Ga3Al3As4Sb2 (Cm); HISS+SOC; conventional cell volume: 588.8 Å³; number of formula units Z: 2
tetragonal K<sub>2</sub>HgBr<sub>2</sub>F<sub>2</sub> (I4/mmm, no. 139); r2SCAN+rVV10; conventional cell volume (14 atoms): 340.5 Å³
tiemannite (mercuric selenide); rev-vdW-DF2; conventional cell volume: 239.8 Å³; number of formula units Z: 4; volume per atom: 29.97 Å³
tetragonal cadmium diarsenide (CdAs<sub>2</sub>) (I4<sub>1</sub>22, no. 98); PET-OMat-S (machine-learned potential); conventional cell volume (12 atoms): 319.6 Å³; volume per atom: 26.64 Å³